Calculated properties

NaAgMgSnS4 (space group I-4) by DFT-PBEsol => formation energy -0.7 eV per atom
Ti6HfAl (space group No. 187) by PET-OMat-S (machine-learned potential) => lowest q = 0 optical phonon frequency ν_opt (minus sign if imaginary) 57.36 cm⁻¹
LaB2O4Br (space group No. 2) by DFT-HSE06 => calculated minimum direct band gap 5.50 eV, calculated band gap in the presence of spin-orbit coupling 5.42 eV
glassy P5Se95 by r²SCAN+rVV10 (remark: a learned potential made the glass) => mass density 4.140 g/cm3, Young's modulus E 12.237 GPa, mean coordination number 2.050, average bond distance 2.345 Å, formation energy E_f 0.084 eV per atom
Ti5Sb3S (space group No. 193) by DFT-r2SCAN => average Bader volume of Ti 11.6 Å³, average Bader volume of Sb 28.1 Å³, average Bader volume of S 18.3 Å³
InGaZnO4 (IGZO) (space group No. 10), N–Al complex (N(O)–Al(Zn)), chemically ordered alloy by DFT-HSE06 => metastable (+4/+3) defect level above the top of the valence band 0.27 eV, metastable (+4/+3) defect level below the bottom of the conduction band 2.71 eV, metastable (+3/+2) defect level above the top of the valence band 0.33 eV, metastable (+3/+2) defect level below the bottom of the conduction band 2.65 eV, metastable (+2/+1) defect level above the top of the valence band 0.53 eV, metastable (+2/+1) defect level below the bottom of the conduction band 2.45 eV
Ge3AsP2 (space group C2/m), at 300 K by r²SCAN+rVV10 => phonon thermal conductivity along the a axis 6.9 W/m-K, phonon thermal conductivity along b 39 W/m-K, κL,c 9.7 W/m-K
TiWS3Se (space group No. 160) by rVV10 (remark: without LO-TO splitting) => highest phonon wavenumber at q = 0 (without LO–TO splitting) 385 cm⁻¹